When the (010) surface of CuMg4O5 (space group C2/m) (ending in CuMg4O5 over CuMg4O5, from the bulk band edges) is calculated with DFT (r2SCAN), the surface ionization energy is 4.10 eV. When Tb4OsBr4 (space group C2/c, No. 15) is calculated with r²SCAN+rVV10, the electron density-of-states effective mass is 6.5 m_0, the effective conduction band density of states (300 K) is 4.2e+20 per cm³, the ΔE to next CB is 0.00 eV, the hole effective mass m_h* is 1.9 m_0, the valence-band density-of-states effective mass is 5.2 m_0 and the N_v at 300 K is 3e+20 per cm³. We ran DFT (r2SCAN) on YBO2Se (space group Cmc2_1, No. 36) and found that its maximum Pockels coefficient r_max is 0.72 pm/V, its largest EO figure of merit n³r is 6.68 pm/V and its max. EO figure of merit n³r/ε_r (ε_r parallel to the field) is 0.60 pm/V. When Cu2ZnZrSSe3 (space group P1, No. 1) is calculated with mBJ, the theoretical E_g^dir is 1.393 eV. We ran DFT (r2SCAN) on BaCuPuS3 (space group Cmcm, No. 63) and found that its average volume per atom is 24.0 A^3/atom. We ran DFT (r2SCAN) on Sr2YVO6 (space group C2/m, No. 12) and found that its average volume of strontium atoms by Bader partitioning is 16.4 Å^3, its average volume of yttrium atoms by Bader partitioning is 11.7 Å^3, its average volume of vanadium atoms by Bader partitioning is 6.1 Å^3 and its average volume of oxygen atoms by Bader partitioning is 13.6 Å^3. We ran r²SCAN+rVV10 with HSE06 band edges on monolayer SnSe2 on CoSi2(111) (remark: this method failed a lab check: a barrier's change between two contacts, against spectra) and found that its Φ_Bn is 0.00672 eV and its Φ_Bp is 1.43 eV. We ran DFT (r2SCAN) on Co3GaC (space group Pm-3m, No. 221) and found that its μ_Co is 0.99 μB and its μ_Ga is -0.03 μB. When La4AgTe3 (space group P2/c) is calculated with r²SCAN+rVV10, the worst-axis ρ_0λ is 50.2 ×10⁻¹⁶ Ω m². We ran DFT (r2SCAN) on Zr2IrNi3Si4 (space group P-4m2, No. 115) and found that its density of states within about 0.2 eV of the Fermi energy is 0.352 states/eV per atom. We ran r²SCAN+D3(BJ) on thiourea phase V (CH4N2S) (uniaxially strained by -1.2% along [001]) and found that its theoretical electronic band gap is 3.68 eV. We ran hybrid DFT (HSE06) on the (010) surface of Mg2CdZn2Se5 (space group Imm2) (ending in MgSe over MgSe, from the bulk band edges) and found that its surface ionization energy is 6.24 eV. We ran DFT (r2SCAN) on Ti8AlC4 (space group I4/m) and found that its bulk modulus B_0 is 154 GPa. We ran r²SCAN with HSE06 band edges on C substituting for P in Ca3Si8P14 (space group P2_1/c, No. 14) (lattice site 4e (0.42, 0.68, 0.72), growth environment where the defect forms most readily) and found that its formation energy E_f of the defect with charge 0 for a Fermi level at the top of the valence band is 2.03 eV and its formation energy E_f of the defect with charge -1 for a Fermi level at the top of the valence band is 2.06 eV. We ran DFT (r2SCAN) on MnNiP4 (space group P2/m, No. 10) and found that its interband ε_2 at 3 eV is 16 and its interband ε_2 at 5 eV is 15. We ran optB88-vdW on PbSiC2 (space group Pmm2, No. 25) and found that its density of states within about 0.2 eV of the Fermi energy is 0.316 states/eV per atom. We ran DFT (r2SCAN) on Ba2LaBiO6 (space group R-3) and found that its theoretical slope of the minimum direct gap vs. ln(V/V_0) is -7.02 eV and its bulk modulus −V(∂P/∂V) is 114 GPa. When SnSiO4 (space group P2_1, No. 4) is calculated with r²SCAN+rVV10, the calculated density is 4.82 g/cc, the energy relative to competing phases is 56 meV per atom and the E_coh is 5.73 eV per atom. We ran DFT (r2SCAN) on Ag2HfGeO5 (space group Pbcn, No. 60) and found that its net spin moment is 0.00 μB per atom. We ran r²SCAN and HSE06 on Ca3MnN3 (space group Cmcm, No. 63) and found that its highest infrared-active longitudinal optical mode frequency is 810 cm⁻¹. When Zr5Ge3N (space group P63/mcm) is calculated with DFT (r2SCAN), the average net Bader charge per Zr atom is 1.42 e, the average net Bader charge per Ge atom is -1.75 e and the average net Bader charge per N atom is -1.82 e. When TlAlCr2O8 (space group C2/m, No. 12) is calculated with DFT (r2SCAN), the electron effective mass in a direction tilted 17 degrees from the c axis is 2.6 m_0, the electron effective mass at 17° from the normal to the bc plane is 3.7 m_0 and the electron effective mass along the b axis is 4.2 m_0. When Ca2MgSi2O7 (space group P-421m) is calculated with r²SCAN+D3, the electronic dielectric constant is 2.76. We ran r²SCAN+U+rVV10 shifted to the HSE06 gap on Na2PbVBr6 (space group R3) and found that its static index of refraction (electronic only) is 1.94, its electronic dielectric constant is 3.75, its index of refraction at 589 nm is 2.00, its double refraction at long wavelengths is 0.001, its 589 nm birefringence is 0.001 and its reciprocal dispersive power is 20.